DFT results

Calculations on orthorhombic Hf1 Nb3 [Immm] with r2SCAN meta-GGA yield a plasma frequency of 6.25 eV, a rms Fermi velocity of 4.45 ×10⁵ m/s, a resistivity times mean free path of 6.09 ×10⁻¹⁶ Ω m², a lowest plasma frequency of 5.72 eV, a highest plasma frequency of 7.03 eV and a resistivity times mean free path along best axis of 4.62 ×10⁻¹⁶ Ω m².

Calculations on Cs4Na2AsP [P-6m2] with HSE06 hybrid DFT (remark: doubtful: it relaxed to a cell whose proportions differ from the given one's by over 8%) yield a calculated smallest direct gap of 0.764 eV.

With HSE06 hybrid DFT, we obtain for monoclinic Ba6 S5 Te1 [C2/m] a lattice constant a of 7.991 Å, a lattice constant b of 13.83 Å, a lattice constant c of 7.979 Å, a density of 4.443 g/cm³, a mean distance to the nearest neighbour of 3.175 Å and a β of the conventional cell of 109.5 °.

Calculations on orthorhombic Ir1 Pd3 V2 [Pmm2] with r2SCAN meta-GGA yield a net moment of 0.0 μB per atom.

With r2SCAN meta-GGA, we obtain for orthorhombic Ge1 O6 Ti2 [Ibam] an electron mass (along a) of 1.5 m_e, an electron mass (along b) of 3.7 m_e and an electron mass (along c) of 5.7 m_e.

With r2SCAN with HSE06 band edges, we obtain for a Pr substitutional on Mg in clinoenstatite (MgSiO3) (site 4e at 0.24 0.01 0.46) (remark: 4f levels left out) a transition level above valence band (+1/0) of 5.78 eV, a transition level below conduction band (+1/0) of 0.94 eV, a transition level above valence band (0/-1) of 5.79 eV and a transition level below conduction band (0/-1) of 0.94 eV.

Calculations on Sc2Te [P63mc] with SevenNet-l3i5 (machine-learned potential) yield a volume of 26 Å³ per atom.

With r2SCAN meta-GGA, we obtain for monoclinic C3 Mn1 N3 Rb1 [P2_1/c] an energy above hull of 114 meV/atom, a cohesive energy of 5.36 eV/atom and a density of 2.71 g/cm³.

Calculations on DyRu2B [Pnma] with r2SCAN meta-GGA yield an energy of formation of -0.5 eV per atom.

Calculations on magnesium germanium phosphide (001) on top of InGaP2(001) [zincblende (100)] with r2SCAN+rVV10 (remark: not checked against measurements) yield a valence offset (film less substrate) of -0.27 eV and a conduction offset (film less substrate) of 0.03 eV.

With r2SCAN meta-GGA, we obtain for trigonal Li2 N2 Zr1 [P-3m1] (at 600 K) a cubic forces at classical thermal displacements percent of harmonic of 18, a four phonon percent of heat carrying phonons scattering of 13 and a tunnelling percent of conductivity of 10.

With HSE06 hybrid DFT, we obtain for zinc silicon arsenide (101) on top of zinc germanium arsenide (101), fit 2 (remark: not checked against measurements) a valence offset (film less substrate) of -0.24 eV and a conduction offset (film less substrate) of 0.41 eV.